Calculated properties

Y3Ir4Sn4 [Immm] / r²SCAN / mean interband ε″ (800–2500 nm): 32
AgAu₆Zn₂ [C2/m, no. 12] / r²SCAN / mean interband ε″ (800–2500 nm): 29
Sc₃MgCo₂ [P4/mmm, no. 123] / r²SCAN / mean interband ε″ (800–2500 nm): 22
Mg₂Rh₂Ge₃ [C2/m, no. 12] / r²SCAN / mean interband ε″ (800–2500 nm): 26
TiCo₃Ga₂ [P4/mmm, no. 123] / r²SCAN / mean interband ε″ (800–2500 nm): 20
Sc6AlBi2 [P-62m] / r²SCAN / mean interband ε″ (800–2500 nm): 20
Rh2MnAl [P4/mmm] / r²SCAN / mean interband ε″ (800–2500 nm): 25
Zr₂NbRu₅B₂ [P4/mbm, no. 127] / r²SCAN / mean interband ε″ (800–2500 nm): 16